{"formula": "Ba6Sr5CaMg4", "sg": "C2/m", "case": "+1% biaxial strain in the (010) plane", "xc": "r²SCAN", "atomic volume [A^3/atom]": 50.0}
{"formula": "FeCo3Pt2", "sg": "P2/c", "xc": "r²SCAN", "atomic volume [A^3/atom]": 12.7}